* Sr-Mg-Bi compound Sr2MgBi2 (Cmc2_1, no. 36): r2SCAN+SOC (remark: The undoped crystal's own electrons and holes change the coefficient by 10 μV/K or more up to 10¹⁸ per cm³ at 600 K and up to 10¹⁹ at 900 K, and the second set's often at heavier doping and lower temperature too. Those values hang on the gap, and on giving electrons and holes the same relaxation time. r2SCAN usually makes a gap too narrow. HSE06 gives these bands a gap of 0.47 eV) undoped Seebeck coefficient with scattering by density of states (600 K) -216 μV/K, undoped Seebeck coefficient with scattering by density of states (900 K) -170 μV/K
* C16H16ClN3O4 (P-1, no. 2): r2SCAN+rVV10 electron density of states mass 11 m_e, effective density of conduction states at 300 K 9.4e+20 per cm³, distance to the next conduction band 0.08 eV, hole mass 32 m_e, hole density of states mass 12 m_e, effective density of valence states at 300 K 1.1e+21 per cm³
* Al1 C2 Ge1 Mo4 (P-6m2, no. 187): DFT (r2SCAN) field gradient Vzz (Al) -4.22 ×10²¹ V/m², field gradient's asymmetry (Al) 0.00, quadrupole coupling size (Al) 15.0 MHz, highest NQR line (Al) 4.49 MHz, field gradient Vzz (Ge) -14.6 ×10²¹ V/m², field gradient's asymmetry (Ge) 0.00
* calcium niobium vanadium oxide (CaNbVO6) (P-31c, no. 163), electrons: r2SCAN+SOC (remark: The electrons are so heavy that they may hop rather than move in bands, which the calculation assumes) highest power factor over relaxation time (300 K) 15 ×10¹⁰ W/(m K² s), highest power factor over relaxation time (600 K) 14 ×10¹⁰ W/(m K² s), highest power factor over relaxation time (900 K) 12 ×10¹⁰ W/(m K² s)